Calculated properties

W2Mo2NbCrC6 in Cm, no. 8, ε_biax = -2.4% in the (001) plane by r²SCAN => calculated bandgap energy 0.00 eV
KAgScCl6 in C2, no. 5 by r²SCAN+rVV10 shifted to the HSE06 gap => static index of refraction (electronic only) 1.89, high-frequency relative permittivity 3.57, real part of the complex refractive index at 589 nm 1.99, static electronic birefringence 0.276, 589 nm birefringence 0.630, energy at which direct absorption first reaches 1 per micrometre 1.69 eV
Mg9Ag11In4 in Cmmm, no. 65 by r²SCAN => ΔE_f -0.15 eV per atom
Mg2Cr5C3 in P21/m, no. 11 by r²SCAN (remark: the magnetic order is undecided) => maximum on-site magnetic moment 2.62 μ_B, μ_0M 0.00 T, absolute spin polarisation at the Fermi level 0.00 %
β-Mg2P2O7 in C2/m, electrons by HSE06 + spin-orbit coupling => (S²σ/τ)_max at T = 300 K 2.9 ×10¹⁰ W/(m K² s), (S²σ/τ)_max at T = 600 K 8.0 ×10¹⁰ W/(m K² s), (S²σ/τ)_max at T = 900 K 14 ×10¹⁰ W/(m K² s)
In2GaAlN4 in Amm2, no. 38, -1% [100] uniaxial strain by revTPSS => E(ε) − E(0) 0.960 meV per atom, σ_uniaxial (tensile > 0) -2.007 GPa
Co(VO)2(PO4)2 in P21/c, no. 14 by r²SCAN+U => Δa/a_0 in percent at a ΔV/V_0 of 1% 0.13, per cent change in b-axis length for a unit-cell volume change of 1 per cent 0.41, percentage lattice strain Δc/c at 1% volume dilatation 0.52
rhombohedral SnTe, n-type carriers by r²SCAN + spin-orbit coupling (remark: The undoped crystal's own electrons and holes change the coefficient by 10 μV/K or more up to 10¹⁸ per cm³ at 300 K, up to 10¹⁹ at 600 K and up to 10²⁰ at 900 K, and the second set's often at heavier doping and lower temperature too. Those values, of which some even have their sign reversed, hang on the gap, and on giving electrons and holes the same relaxation time. r2SCAN usually makes a gap too narrow. HSE06 gives these bands a gap of 0.23 eV) => 600 K Seebeck coefficient when doped to 1e+20 carriers per cubic centimeter -175 uV/K, 600 K Seebeck coefficient when doped to 1e+21 carriers per cubic centimeter -116 uV/K
V2CS in R-3m, no. 166 by r²SCAN => C_abs/V of a small sphere in water (400–700 nm) 17 μm²/μm³, C_abs/V of a small sphere in water (700–1350 nm) 5.2 μm²/μm³
Li2PdO2 in Immm, no. 71 by r²SCAN => K/G 2.10, longitudinal elastic wave velocity (v_l) 5.83 km/s, v_t 3.15 km/s, Debye sound velocity v_D 3.51 km/s, θ_Debye 480 K, theoretical minimum κ_L 1.4 W m-1 K-1
Sr2Al3Sn in R-3m, no. 166 by r²SCAN => Al–Al nearest-neighbor distance 2.90 Å, shortest Al–Sn bond length 3.05 Å, shortest Sr–Sn bond length 3.41 Å
Pt2Si(101)/GeF2(101) by r²SCAN+rVV10 (remark: this method failed a lab check: work of separation) => work of interfacial separation 0.808 J/m2
C14H14O2S in Pc by r²SCAN+rVV10 shifted to the HSE06 gap => energy at which direct absorption first reaches 1 per micrometre 4.84 eV, calculated onset energy in excess of the band gap E_g 0.05 eV, energy at which direct absorption first reaches 10 per micrometre 4.89 eV, direct absorption coefficient at 589 nm 0.00 per μm, photovoltaic efficiency limit of a 0.5 μm film from direct optical transitions 0.0 %
Ti3Pd2Zn3 in Immm, no. 71 by r²SCAN => intraband plasma frequency 1.89 eV, Fermi velocity v_F (rms) 2.26 ×10⁵ m/s, product of resistivity and mean free path 34.5 ×10⁻¹⁶ Ω m², min. plasma freq. 1.51 eV, maximum plasma energy ħω_p 2.32 eV, figure of merit ρλ along the optimal transport axis 24.1 ×10⁻¹⁶ Ω m²
WSi in P4/nmm, no. 129 by derived from Eliashberg theory (on r²SCAN's linear response, with PBEsol's spin-orbit correction) => thermodynamic critical magnetic field at 0 K 0 mT
La3Mg2Zn in Cmmm, no. 65 by r²SCAN => intraband plasma frequency 3.19 eV, Fermi velocity v_F (rms) 3.37 ×10⁵ m/s, product of resistivity and mean free path 18.1 ×10⁻¹⁶ Ω m², min. plasma freq. 2.95 eV, maximum plasma energy ħω_p 3.38 eV, figure of merit ρλ along the optimal transport axis 15.9 ×10⁻¹⁶ Ω m²
amorphous Ge25Si6Te41Se28 (at.%) by r²SCAN+rVV10 (remark: a learned potential made the glass) => constant-volume specific heat (harmonic approximation, 500 K) 0.259 J g⁻¹ K⁻¹, constant-volume specific heat (harmonic approximation, 600 K) 0.261 J g⁻¹ K⁻¹
Zr4O in Pm-3m, no. 221 by r²SCAN => ε_1 at 633 nm -3.8, imaginary part of the dielectric function at 633 nm 30
Al6WO12 in R-3, no. 148, pressurized to 2 GPa by GGA-PBEsol => wavenumber of the lowest-lying optical phonon at the Brillouin zone centre (negative if imaginary) 188.2 cm-1, mean electronic dielectric constant ε_∞ 4.293, directionally averaged long-wavelength refractive index 2.072, birefringence Δn (n_e − n_o) -0.040
LuBiO4 in C2/c, no. 15, n-type carriers by r²SCAN + spin-orbit coupling (remark: The undoped crystal's own electrons and holes change the coefficient by 10 μV/K or more up to 10¹⁸ per cm³ at 900 K, and the second set's often at heavier doping and lower temperature too. Those values hang on the gap, and on giving electrons and holes the same relaxation time. r2SCAN usually makes a gap too narrow. HSE06 gives these bands a gap of 2.07 eV) => 300 K Seebeck coefficient when doped to 1e+18 carriers per cubic centimeter -343 uV/K, 300 K Seebeck coefficient when doped to 1e+19 carriers per cubic centimeter -160 uV/K, 300 K Seebeck coefficient when doped to 1e+20 carriers per cubic centimeter -47 uV/K
R-3m Pt3Te4(0001) on P-4m2 InGaAs2(112) [zincblende (110)] by r²SCAN+rVV10 with HSE06 band edges (remark: this method failed a lab check: a barrier's change between two metals on one substrate) => Φ_Bn 0.11 eV, Φ_Bp 0.45 eV
ScAsTe in Pnma by r²SCAN => Sc 3d orbital occupancy per atom 1.8, mean energy of the filled scandium 3d states measured from the valence band edge -2.56 eV, As 4s orbital occupancy per atom 1.7, mean energy of the filled arsenic 4s states measured from the valence band edge -11.00 eV, As 4p orbital occupancy per atom 3.5, mean energy of the filled arsenic 4p states measured from the valence band edge -3.55 eV
VPd2 in Immm, no. 71, -2.4% strain along the [001] axis, no transverse cell relaxation by MEAM (force field) (remark: without LO-TO splitting) => maximum zone-center phonon frequency (no LO-TO splitting) 276 cm-1
InCr(BO3)2 in R-3, no. 148 by r²SCAN + spin-orbit coupling => MAE density -0.060 MJ/m³, magnetic anisotropy ΔE -0.036 meV per magnetic atom, μ₀M_spin 0.37 T